First-principles data

CsMn₂O₁₈P₆ in P1̄ | r2SCAN+U | average Bader volume of Cs: 40.4 Å^3 | average Bader volume of Mn: 8.9 Å^3 | average Bader volume of P: 2.9 Å^3 | average Bader volume of O: 16.7 Å^3